{"formula": "L12 ZrAl3", "sg": "Pm-3m", "xc": "r²SCAN", "bulk modulus [GPa]": 111}
{"formula": "a-Si78C13N9 (density 2.483 g/cm³)", "xc": "r2SCAN+rVV10", "remark": "a learned potential made the glass", "harmonic specific heat at 500 K [J/(g K)]": 0.884, "harmonic specific heat at 600 K [J/(g K)]": 0.918}
{"formula": "Tl4GeS4", "sg": "Cc, no. 9", "xc": "r2SCAN+rVV10", "B/G": 3.40, "P-wave velocity V_P [km/s]": 2.17, "transverse elastic wave velocity v_t [km/s]": 1.00, "average elastic wave velocity v_m [km/s]": 1.12, "Debye characteristic temperature [K]": 111, "lower limit of lattice thermal conductivity [W m⁻¹ K⁻¹]": 0.26}
{"formula": "cesium iodate", "sg": "Pmn2_1, no. 31", "xc": "r²SCAN", "C11 [GPa]": 46.4, "C12 [GPa]": 17.3, "C13 [GPa]": 9.6, "C22 [GPa]": 38.7, "C23 [GPa]": 13.7, "C33 [GPa]": 41.4}
{"formula": "HgI2Cl", "sg": "P1", "xc": "r2SCAN+rVV10 shifted to the HSE06 gap", "long-wavelength index of refraction": 2.31, "electronic dielectric constant": 5.34, "real part of the complex refractive index at 589 nm": 2.53, "optical birefringence (λ → ∞)": 0.807, "Δn at 589 nm": 1.129, "lowest photon energy with direct absorption coefficient α_dir ≥ 1 μm⁻¹ [eV]": 2.80}
{"formula": "TlLaGeSe4", "sg": "Pbca, no. 61", "case": "Se-site vacancy (V_Se), 8c site (0.09, 0.66, 0.7), most favorable growth conditions for this defect", "xc": "r2SCAN+rVV10 with HSE06 band edges", "remark": "further charges may be stable", "defect formation energy at mid-gap [eV]": 0.93}
{"formula": "In2MoO6", "sg": "P321", "xc": "HSE", "computed E_g (direct) [eV]": 3.38}
{"formula": "CuAgSb", "sg": "I4/mmm, no. 139", "xc": "r²SCAN", "average Cu Bader charge [e]": 0.09, "average Ag Bader charge [e]": -0.06, "average Sb Bader charge [e]": -0.03}
{"formula": "Sr4IrO6", "sg": "R-3c", "xc": "mBJ", "maximum spin magnetic moment on a single atom [μB]": 0.705}
{"formula": "La2NiCuSi4", "sg": "Amm2, no. 38", "xc": "r²SCAN", "C11 [GPa]": 198, "C12 [GPa]": 60.4, "C13 [GPa]": 74.7, "C22 [GPa]": 162, "C23 [GPa]": 75.3, "C33 [GPa]": 187}
{"formula": "ZrNbFe2", "sg": "P4/mmm, no. 123", "xc": "rMS-RPBEl", "formation enthalpy [eV atom⁻¹]": -0.15}
{"formula": "TiZr3S5Se3", "sg": "P3m1", "xc": "r2SCAN+rVV10", "lowest Γ-point phonon frequency excluding acoustic modes (imaginary reported as negative) [cm-1]": 14.83}